Calculated properties

With r²SCAN, we obtain for Pd3PtSn [#62] a CIELAB lightness L* of 83, an a* coordinate in CIELAB color space of 0.00, a CIE 1976 b* coordinate of 5 and a CIE 1976 a,b chroma of 5.